DFT results

K2TiN2 (P-3m1, no. 164) was studied in DFT-HSE06, where its D(E) averaged from about 0.2 eV below to about 0.2 eV above EF equals 0.352 states/eV per atom, its second-order elastic constant C11 equals 147.1 GPa, its second-order elastic constant C12 equals 45.59 GPa, its second-order elastic constant C13 equals 3.34 GPa, its second-order elastic constant C33 equals 30.82 GPa and its second-order elastic constant C44 equals -0.07 GPa.
TiNbWAg (Pmmm, no. 47) (in the TiNbWRu lattice) was studied in rev-vdW-DF2, where its D(E) averaged from about 0.2 eV below to about 0.2 eV above EF equals 0.829 states/eV per atom and its average vF equals 4.106 10⁵ m/s.